Simulation summary

* Al₂NiCo (P4/mmm): SCAN (remark: doubtful: it includes the strain energy of another functional's geometry) energy of formation -0.72 eV per atom
* CdHg2Zn2Se5 (Imm2): r2SCAN energy of formation -0.57 eV per atom
* W₂NbCN₂ (Amm2): LAK (remark: doubtful: it includes the strain energy of another functional's geometry) energy of formation -0.54 eV per atom
* Sn₂SiC (P3m1): HSE06 energy of formation 0.53 eV per atom
* Sr₂Ba₂Sb₂O (I4/mmm): r2SCAN+rVV10 energy of formation -1.88 eV per atom
* SnPuLiCl₆ (P3̄1c): r2SCAN+U energy of formation -1.88 eV per atom
* Zn₂Cu₂La (I4/mmm): r2SCAN energy of formation -0.24 eV per atom
* Sr₂Cs₂PAs (P4mm): PBEsol energy of formation -0.78 eV per atom
* SiOF₂ (Pbcm): r2SCAN+rVV10 energy of formation -3.28 eV per atom
* Cu₅Mg (P6̄2m): r2SCAN energy of formation -0.01 eV per atom
* As₄Te₃ (R3̄m): r2SCAN+rVV10 energy of formation 0.04 eV per atom
* In₃NaK₂Cl₆ (C2/m): r2SCAN+rVV10 energy of formation -1.57 eV per atom